cubic CeB6 (cerium hexaboride) [Pm-3m, No. 221]; r2SCAN; cell volume V (Z = 1) 69.70 Å³
rhombohedral NdSiTe3 [R-3, No. 148]; PBE; cell volume V (hexagonal axes) 1154 Å³; number of atoms in the cell 30
Ba2SrMgS4 [P2/m]; PBEsol; cell volume V (Z = 1) 215.0 Å³
CeZrSb [I4/mmm]; r2SCAN+rVV10; cell volume V (Z = 4) 326.3 Å³
monoclinic CuNiCo [Cm, No. 8]; MACE-MPA-0 (machine-learned potential); cell volume V 135.0 Å³; number of formula units Z 4; volume per atom 11.25 Å³
hexagonal Pd3OsRe4 [P-6m2, No. 187]; r2SCAN; cell volume V 117.0 Å³; number of atoms in the cell 8
tetragonal Ga2BaGe2 [I4/mmm, No. 139]; mBEEF; cell volume V 233.9 Å³; number of formula units Z 2
cubic CaY2Se4 [Fd-3m, No. 227]; r2SCAN; cell volume V 1722 Å³; number of atoms in the cell 56
tetragonal Cr2ScGe2 [I4/mmm, No. 139]; HSEsol; cell volume V (10 atoms) 167.8 Å³
PON [P1]; r2SCAN; cell volume V 149.5 Å³; number of formula units Z 4; volume per atom 12.46 Å³
rhombohedral ZrLa2CaO6 [R3, No. 146]; MACE-MPA-0+D3(BJ) (machine-learned potential); cell volume V (hexagonal axes, 30 atoms) 454.4 Å³
CsTlIBr [P4/mmm]; PET-MAD-S 1.6 (machine-learned potential); cell volume V 191.2 Å³; number of formula units Z 1; volume per atom 47.80 Å³
rhombohedral BiHg2Cl [R3m, No. 160]; PBE; cell volume V (hexagonal axes) 459.2 Å³; number of atoms in the cell 12
orthorhombic NiFeMn [Imm2, No. 44]; MACE-MPA-0 (machine-learned potential); cell volume V (Z = 2) 67.67 Å³
orthorhombic FeK2C4O4 [Fddd, No. 70]; r2SCAN; cell volume V 1465 Å³; number of atoms in the cell 88; volume per atom 16.65 Å³
cubic Al2Ho [Fd-3m, No. 227]; r2SCAN; cell volume V (24 atoms) 475.4 Å³
triclinic Pb6Te5I2 [P-1, No. 2]; r2SCAN+rVV10; cell volume V 481.6 Å³; number of formula units Z 1
orthorhombic TiTe5 [Cmcm, No. 63]; r2SCAN+rVV10; cell volume V 766.6 Å³; number of formula units Z 4
orthorhombic IrRhHf2 [Cmcm, No. 63]; r2SCAN; cell volume V (16 atoms) 283.2 Å³
triclinic C16H11Cl4CsO6 [P-1, No. 2]; r2SCAN+rVV10; cell volume V 483.0 Å³; number of formula units Z 1; volume per atom 12.71 Å³
Mg3PAs [Cmme]; PBE; cell volume V (20 atoms) 457.3 Å³
LiCd13Ti6Cl38 [R-3]; r2SCAN; cell volume V (hexagonal axes) 4357 Å³; number of formula units Z 3; volume per atom 25.04 Å³
monoclinic Au2SbTe [Cm, No. 8]; PET-OMAD-S (machine-learned potential); cell volume V (8 atoms) 186.5 Å³; volume per atom 23.31 Å³
CrP [Pnma]; r2SCAN; cell volume V 111.6 Å³; number of formula units Z 4
monoclinic Sn2LaBaN3 [C2/m, No. 12]; r2SCAN; cell volume V (28 atoms) 590.2 Å³
orthorhombic Ga2BAs2Sb [Imm2, No. 44]; revTPSS; cell volume V 252.8 Å³; number of formula units Z 2
orthorhombic HgAg2SI2 [Cmc2_1, No. 36]; r2SCAN; cell volume V (24 atoms) 762.2 Å³; volume per atom 31.76 Å³
trigonal WSiC2 [P3m1, No. 156]; r2SCAN+rVV10; cell volume V (Z = 2) 91.47 Å³
trigonal ordered InSe0.5S0.5 [P-3m1, No. 164]; PET-MAD-S 1.6+D3(BJ) (machine-learned potential); cell volume V 222.4 Å³; number of atoms in the cell 8
monoclinic Al2Ni3Co [P2/m, No. 10]; HSE06 (remark: doubtful); cell volume V 70.30 Å³; number of atoms in the cell 6
tetragonal HfBiSrO4 [I4mm, No. 107]; r2SCAN; cell volume V (14 atoms) 215.2 Å³
orthorhombic InPt2Zn [Cmcm, No. 63]; LDA; cell volume V 247.0 Å³; number of atoms in the cell 16